compound  space group  functional  result
D03 LaMg3  -  DFT (PBE)  volume of the unit cell (Z = 4) 423.4 Å³; volume per atom 26.46 Å³
dicesium oxide (Cs2O)  P-3m1, #164  r2SCAN+rVV10  conventional cell volume (3 atoms) 98.28 Å³
Cu2InBTe3Se  P1  HSE06 hybrid DFT  unit-cell volume (Z = 1) 197.5 Å³
sodium ethanedioate (Na2C2O4)  P-1, #2  PBE0  unit cell volume 98.16 Å³; number of formula units Z 1
Na5Al3F14  P4/mnc  r2SCAN+D4  volume of the unit cell 497.6 Å³; number of atoms in the cell 44
Mg2ZrAu  P-3  r2SCAN meta-GGA  unit cell volume (48 atoms) 983.0 Å³
C10H6I2  Cc, #9  r2SCAN+rVV10  cell volume (72 atoms) 967.0 Å³; volume per atom 13.43 Å³
alpha-PdTi  -  DFT (PBEsol)  unit cell volume 60.36 Å³; number of formula units Z 2; volume per atom 15.09 Å³
strontium nitride hydride (Sr2NH)  P-3m1, #164  MACE-MPA-0 (machine-learned potential)  volume of the unit cell 82.33 Å³; number of formula units Z 1
Al2Ir  P4/mmm, #123  WC  unit cell volume (3 atoms) 50.87 Å³
BeCdSeTe  Amm2  DFT (PBEsol)  unit-cell volume 177.8 Å³; number of formula units Z 2
O8Pb6Si  F-43m, #216  MACE-MPA-0+D3(BJ) (machine-learned potential)  conventional cell volume (60 atoms) 1208 Å³